Simulation summary

Task: estimate the r2SCAN+rVV10 result for monoclinic K2In2Te3 (C2/m, #12).
Answer: electron effective mass along b 0.21 mₑ, conduction-band effective mass along a 0.21 mₑ and m_e* (⊥ ab) 0.47 mₑ